DFT results

BrClGa (#12) by r2SCAN+D4 → unit-cell volume 355.4 Å³, number of atoms in the cell 12
Ga3Ge4La2Pd (#115) by r2SCAN → unit-cell volume 206.0 Å³, number of formula units Z 1, volume per atom 20.60 Å³
AsSbSeTe2 (C2) by TPSS → unit cell volume 627.3 Å³, number of formula units Z 4
K4Nb3O12U (#229) by r2SCAN+U → volume of the unit cell (Z = 2) 542.4 Å³, volume per atom 13.56 Å³
cadmium sulphide (#194) by PBE → unit cell volume 84.33 Å³, number of atoms in the cell 4
Fe3Pt2Ni (P4/mmm) by EAM (force field) → cell volume (Z = 1) 73.11 Å³
Ba3Nb2O9Sr (#164) by PET-MAD-S 1.6 (machine-learned potential) → unit cell volume (Z = 1) 234.9 Å³
HPbOBr (Pnma) by PET-OMat-S (machine-learned potential) → cell volume (16 atoms) 320.7 Å³, volume per atom 20.04 Å³
orthorhombic sodium fluoroborate by PBEsol → unit-cell volume 289.0 Å³, number of atoms in the cell 24
AsFeO6Y (#131) by r2SCAN+U+rVV10 → unit cell volume (Z = 2) 208.1 Å³
HfTaCAs (P-6m2) by r2SCAN → volume of the unit cell 118.9 Å³, number of atoms in the cell 8
Br5Cs6F7V2 (#99) by r2SCAN+U → cell volume V (Z = 1) 527.2 Å³